Simulation summary

Within r²SCAN+rVV10, BaSr3S4 (Cmmm) is found to have a rms displacement at 298 K (Ba, a) of 0.091 Å, a rms displacement at 298 K (Ba, b) of 0.091 Å, a rms displacement at 298 K (Ba, c) of 0.090 Å, a rms displacement at 298 K (Sr, a) of 0.093 Å, a rms displacement at 298 K (Sr, b) of 0.094 Å and a rms displacement at 298 K (Sr, c) of 0.093 Å. Li on the Mg site (LiMg) in chalcopyrite MgSb2Sn was studied in r²SCAN+rVV10 with HSE06 band edges, where its transition level above valence band (0/-1) equals 0.02 eV and its transition level below conduction band (0/-1) equals 1.00 eV. Within r²SCANh+SOC, CGe4Si4Sn (Cm, monoclinic) (+0.75% biaxial strain in the (100) plane) is found to have a volume of 20.0 Å³ per atom. Al12Ti17 (I-43m, cubic) was studied in r2SCAN, where its nearest neighbours (Al–Al) equals 2.57 Å, its nearest neighbours (Ti–Al) equals 2.69 Å and its nearest neighbours (Ti–Ti) equals 2.78 Å.